DFT results

With r2SCAN meta-GGA, we obtain for ordered Hf0.7Zr0.3 in Immm, no. 71 a distance to the convex hull of 66 meV per atom, a cohesive energy of 6.11 eV per atom, a D(EF) of 1.05 per eV per atom, a band value of the electronic specific heat coefficient of 2.47 mJ/(mol K²), a volumetric mass density of 11.25 g/cc and a formation energy with SOC of 0.051 eV per atom.

Calculations on Ba2YS3 in C2/m with r2SCAN+rVV10 yield a lattice vibrational entropy at 50 K of 24.0 J/(mol K), a lattice vibrational entropy at 100 K of 73.8 J/(mol K), a lattice vibrational entropy at 200 K of 154.8 J/(mol K), a lattice vibrational entropy at 298 K of 210.0 J/(mol K), a lattice vibrational entropy at 600 K of 311.4 J/(mol K) and a lattice vibrational entropy at 1000 K of 387.0 J/(mol K).

With r2SCAN meta-GGA, we obtain for WPt2Ge3 in Pmc21 a distance to the convex hull of 77 meV per atom, a cohesive energy of 5.42 eV per atom, a D(EF) of 0.20 per eV per atom, a band value of the electronic specific heat coefficient of 2.76 mJ/(mol K²), a volumetric mass density of 13.75 g/cc and a formation energy with SOC of -0.231 eV per atom.

Calculations on PuTl3Br8 in C222, no. 21 with r2SCAN+rVV10 yield a distance to the convex hull of 99 meV per atom, a cohesive energy of 2.97 eV per atom, a D(EF) of 0.46 per eV per atom, a band value of the electronic specific heat coefficient of 13.1 mJ/(mol K²), a volumetric mass density of 5.69 g/cc and a formation energy with SOC of -1.059 eV per atom.

Calculations on CrEuTeO6 in P-31c, no. 163 with r2SCAN meta-GGA yield a molar heat capacity at constant volume at 50 K of 26.1 J/(mol K), a molar heat capacity at constant volume at 100 K of 64.8 J/(mol K), a molar heat capacity at constant volume at 200 K of 129.6 J/(mol K), a molar heat capacity at constant volume at 298 K of 167.4 J/(mol K), a molar heat capacity at constant volume at 600 K of 207.0 J/(mol K) and a molar heat capacity at constant volume at 1000 K of 217.8 J/(mol K).

With PBEsol+DMFT, we obtain for PtPdGe2 in Pmn21 (+1.5% biaxial strain in the (001) plane) a Sommerfeld coefficient γ of 2.380 mJ/(mol K²).

With r2SCAN+rVV10, we obtain for B42C48H10 glass (ρ = 1.727 g/cm³) (remark: a learned potential made the glass) a S_vib at T = 300 K of 0.867 k_B per atom and a phonon zero-point energy of 150 meV per atom.

With r2SCAN+U, we obtain for ZnCoP2O7 in P21/c a lattice vibrational entropy at 50 K of 10 J/(mol K), a lattice vibrational entropy at 100 K of 44 J/(mol K), a lattice vibrational entropy at 200 K of 118 J/(mol K), a lattice vibrational entropy at 298 K of 183 J/(mol K), a lattice vibrational entropy at 600 K of 330 J/(mol K) and a lattice vibrational entropy at 1000 K of 458 J/(mol K).